DFT results

With BEEF-vdW, we obtain for LiAgAl2Te4 (lithium silver aluminum telluride) [I-42m, tetragonal] a cell volume V (Z = 2) of 499.2 Å³.